First-principles data

Within r²SCAN, Ca2CoCu3Ge4 in P-4m2, No. 115 is found to have a bare plasma frequency ωpl of 3.62 eV, an RMS Fermi velocity of 4.81 ×10⁵ m/s, a bulk resistivity × electron mean free path of 20.9 ×10⁻¹⁶ Ω m², a smallest intraband plasma frequency of 2.14 eV, a largest principal plasma frequency of 4.17 eV and a ρλ product along the best axis of 16.5 ×10⁻¹⁶ Ω m². Within r²SCAN, Ba2MgAg3Zn4 in P-4m2, No. 115 is found to have a bare plasma frequency ωpl of 4.51 eV, an RMS Fermi velocity of 6.14 ×10⁵ m/s, a bulk resistivity × electron mean free path of 15.9 ×10⁻¹⁶ Ω m², a smallest intraband plasma frequency of 3.42 eV, a largest principal plasma frequency of 4.97 eV and a ρλ product along the best axis of 13.2 ×10⁻¹⁶ Ω m². Within r2SCAN+rVV10, Ba2Pd3ZnSb4 in P-4m2, No. 115 is found to have a bare plasma frequency ωpl of 3.62 eV, an RMS Fermi velocity of 5.84 ×10⁵ m/s, a bulk resistivity × electron mean free path of 23.2 ×10⁻¹⁶ Ω m², a smallest intraband plasma frequency of 2.22 eV, a largest principal plasma frequency of 4.15 eV and a ρλ product along the best axis of 18.0 ×10⁻¹⁶ Ω m². Within r²SCAN, WNi4Ru in Cmmm, No. 65 is found to have a bare plasma frequency ωpl of 4.45 eV, an RMS Fermi velocity of 3.12 ×10⁵ m/s, a bulk resistivity × electron mean free path of 8.57 ×10⁻¹⁶ Ω m², a smallest intraband plasma frequency of 4.01 eV, a largest principal plasma frequency of 4.85 eV and a ρλ product along the best axis of 7.17 ×10⁻¹⁶ Ω m².